Computed values

Within optB86b-vdW, MoNb3C2N2 (P3m1) is found to have a unit cell volume (Z = 1) of 88.04 Å³. rhombohedral Al4C3 (R-3m) was studied in r²SCAN, where its volume of the unit cell (hexagonal axes, 21 atoms) equals 240.0 Å³ and its volume per atom equals 11.43 Å³.